Computed values

rock-salt ThC (Fm-3m) | DFT (r2SCAN) | plasma energy in r2SCAN 3.42 eV | resistivity at 300 K of a square wire 8 nm wide in r2SCAN 74.7 μΩ cm | phonon-limited resistivity at 77 K by Ziman's formula in r2SCAN 5.98 μΩ cm | Drude lifetime of the electrons at 300 K in r2SCAN 7.9 fs | rise of the phonon-limited resistivity with temperature at 300 K 0.393 % per K | ratio of the highest to the lowest resistivity by direction in r2SCAN 1.00
LaYInSn (Amm2) | DFT (r2SCAN) | states at the Fermi level 0.62 per eV per atom
Pb2InGeS5 (Cmc2_1) | DFT (r2SCAN) | resistivity times mean free path along worst axis 251 ×10⁻¹⁶ Ω m²
ordered Mg0.75Hg0.25Se (P-43m), point defect Hg_Mg, defect formation energy minimized over growth conditions | r2SCAN+rVV10 with HSE06 band edges (remark: further charges may be stable) | formation energy with Fermi level at valence band top (charge +2) -0.19 eV | formation energy with Fermi level at valence band top (charge 0) 0.07 eV